Simulation summary

According to r²SCAN, with a whole hole, N2O (Pnma, orthorhombic) has a cross-section at the first peak of the N K edge with a whole hole of 4.557 Mb, a first peak of the N K edge with a whole hole of 401.05 eV, a first inflection of the N K edge with a whole hole of 400.7 eV and a tallest peak of the N K edge with a whole hole of 404.3 eV.
According to r²SCAN, with a whole hole, (NH4)2SiF6 (I4/m, tetragonal) has a cross-section at the first peak of the N K edge with a whole hole of 7.824 Mb, a first peak of the N K edge with a whole hole of 406.3 eV, a first inflection of the N K edge with a whole hole of 405.8 eV and a tallest peak of the N K edge with a whole hole of 406.3 eV.